Computed values

With rev-vdW-DF2, we obtain for cubic perovskite TlMnCl3 in Pm-3m a stiffness matrix element C33 of 65.4 GPa, a stiffness matrix element C44 of 17.7 GPa and a stiffness matrix element C66 of 17.7 GPa.
With the study of a defect (r²SCAN, against HSE06's band edges), we obtain for interstitial H in InAl3Sb4 in Pmn21 a defect formation energy at mid-gap under the most favorable growth conditions of 1.73 eV.
Calculations on orthorhombic W2CrAl in Immm with r2SCAN yield an unscreened free-carrier plasma energy ħω_p of 2.54 eV, a minimum Drude plasma frequency over polarization directions of 2.05 eV, a lowest plasmon energy of 22.58 eV, a solar absorptance of an opaque sample of 44 %, a luminous transmittance of a 10 nm thick film of 14 % and a spectral width of the indefinite-permittivity range of 0.00 eV.
With r2SCAN, we obtain for tetragonal Sc2NiPt in P4/mmm a Sc–Ni nearest-neighbor distance of 2.79 angstrom and a Sc–Pt nearest-neighbor distance of 2.79 angstrom.
Calculations on tetragonal In2GaAlS4 in I-4 with r²SCAN+rVV10 yield a mn* parallel to the (001) plane of 0.37 m_0 and an electron m* (∥ c) of 0.47 m_0.
Calculations on monoclinic CaGeSi in P2/m with r2SCAN yield a reflectivity (450 nm) of 51 %, a reflectivity (550 nm) of 45 %, a reflectivity (633 nm) of 42 % and a reflectivity (650 nm) of 42 %.
Calculations on Ta4Se3S5 in R3m with rev-vdW-DF2 yield a computed band-gap energy of 0.00 eV.
Calculations on cubic NbMn4Ru in F-43m with r2SCAN yield a d ln M/d ln V of 1.95 and an incompressibility K of 141 GPa.